Calculations on SnGaRhRu (F-43m) with r²SCAN yield a formation energy per atom of -0.35 eV atom⁻¹.
Calculations on BeLi₂B₂O₅ (C2/c) with r²SCAN yield a formation energy per atom of -2.61 eV atom⁻¹.
Calculations on LiNaAs₂S₄ (P1) with r²SCAN yield a formation energy per atom of -0.70 eV atom⁻¹.
Calculations on Sr2Ni3RhSb4 (P-4m2) with r²SCAN yield a formation energy per atom of -0.61 eV atom⁻¹.
Calculations on Al₂AgLiTe₃Se (Cm) with HSE06 yield a formation energy per atom of -0.73 eV atom⁻¹.
Calculations on In2Pd4SnSbBi2 (Cm) with r²SCAN yield a formation energy per atom of -0.35 eV atom⁻¹.
With r²SCAN+U+rVV10, we obtain for CrKFr₂Cl₆ (Fm-3m) a formation energy per atom of -1.98 eV atom⁻¹.
Calculations on Mg₄SrGe₃ (P4/mmm) with vdW-DF-C09 yield a formation energy per atom of -0.46 eV atom⁻¹.
Calculations on PuNpO₅ (C2/c) with r²SCAN+U yield a formation energy per atom of -3.11 eV atom⁻¹.
Calculations on Ga₆Sr₂O₁₁ (Pnnm) with r²SCAN yield a formation energy per atom of -2.36 eV atom⁻¹.
Calculations on RuScSr₂O₆ (C2/m) with r²SCAN yield a formation energy per atom of -2.77 eV atom⁻¹.
With PET-OMat-S (machine-learned potential), we obtain for HgZn₂LaSi (I4mm) a formation energy per atom of -0.41 eV atom⁻¹.
With r²SCAN, we obtain for SnIn₅Y₂ (Pbam) a formation energy per atom of -0.51 eV atom⁻¹.
Calculations on ULa₄N₅ (I4) with r²SCAN yield a formation energy per atom of -1.58 eV atom⁻¹.
Calculations on Ag2S (Cmcm) with r²SCAN+rVV10 yield a formation energy per atom of -0.11 eV atom⁻¹. When Ag2S (β, acanthite, P21/c) is measured, the formation enthalpy is -7.6 kcal/mol.
With r²SCAN, we obtain for In₃PtPd₂Y₃ (P-62m) a formation energy per atom of -0.95 eV atom⁻¹.
With MS2, we obtain for gamma'-MoC (P63/mmc) a formation energy per atom of 0.15 eV atom⁻¹. When MoC (simple hexagonal, P-6m2) is measured, the formation enthalpy is -8.4 kJ/mol (298 K).
Calculations on TiInTe₂ (P4/mmm) with SCAN (remark: doubtful: it includes the strain energy of another functional's geometry) yield a formation energy per atom of -0.40 eV atom⁻¹.
Calculations on Bi₂In₆Ca₃Sb (C2/m) with SOGGA yield a formation energy per atom of -0.43 eV atom⁻¹.
Calculations on LiK₂I₂Br (Immm) with r²SCAN yield a formation energy per atom of -1.76 eV atom⁻¹.
With r²SCAN, we obtain for Zr₆NS (R32) a formation energy per atom of -0.94 eV atom⁻¹.
Calculations on NaAsSe3 (P21) with r²SCAN+rVV10 yield a formation energy per atom of -0.42 eV atom⁻¹.
With r²SCAN, we obtain for Ca2ZrF8 (I-42m) a formation energy per atom of -4.15 eV atom⁻¹.
Calculations on Mg₅SrSb₄ (P-3m1) with r²SCAN yield a formation energy per atom of -0.71 eV atom⁻¹.